[vdW-DF2] monoclinic Na3Ag2AuC6 [C2/m]: volume of the conventional unit cell = 467.6 Å³, number of atoms in the cell = 24